Calculated properties

MnCr₂Se₃S [Cm, no. 8]; r²SCAN; vibrational contribution to the free energy at 50 K 34 meV per atom; vibrational contribution to the free energy at 100 K 31 meV per atom; vibrational contribution to the free energy at 200 K 15 meV per atom; vibrational contribution to the free energy at 298 K -13 meV per atom; vibrational contribution to the free energy at 600 K -138 meV per atom; vibrational contribution to the free energy at 1000 K -364 meV per atom
Cu(001) on LaInO3(001) (orthorhombic perovskite structure); r2SCAN+rVV10 with HSE06 band edges; electron injection barrier 1.50 eV
Sr₂LaTaN₄ [Pmn2₁, no. 31]; r²SCAN; distance to the convex hull 18 meV per atom; atomisation energy per atom 5.71 eV/atom; mass per unit volume 5.86 g/cc; E_form (SOC) -1.382 eV/atom
Ba₃ScP₃ [Pnma, no. 62]; r2SCAN+rVV10; principal EFG component V_zz at the Sc site 0.97 ×10²¹ V/m²; Sc quadrupolar asymmetry parameter η_Q 0.46; magnitude of e²qQ/h at the Sc site 5.14 MHz; highest ν_NQR(Sc) 1.08 MHz
ZrMo₂Mn₉ [Cm, no. 8]; r²SCAN; principal EFG component V_zz at the Zr site -4.10 ×10²¹ V/m²; Zr quadrupolar asymmetry parameter η_Q 0.69; magnitude of e²qQ/h at the Zr site 17.4 MHz; highest ν_NQR(Zr) 4.86 MHz
LaGaAl3 [I4mm], (100) surface, 4.3 Å film; HSE (remark: doubtful: it includes the strain energy of another functional's geometry); surface energy σ 1.04 J/m²
C₆H₅O₄N₃ [P1̄, no. 2]; r2SCAN+rVV10; mass per unit volume 1.75 g/cc; E_hull (compound itself excluded from the hull) 564 meV per atom; atomisation energy per atom 4.75 eV/atom
GeVTe₃ [R3̄, no. 148]; r2SCAN+rVV10; magnetic moment 0.40 μ_B/atom